According to HSE06, monoclinic CuCo3(PO4)4 (Pm, monoclinic) has a largest absolute integrated magnetization in any Co atomic sphere of 3.11 μB and a largest absolute integrated magnetization in any O atomic sphere of 0.14 μB.